## KC₉ [P-62m]
r²SCAN results
exothermicity of the reaction with Mg(s): 0.00 eV per Mg atom
first-stage gravimetric Mg uptake capacity: 0.0 %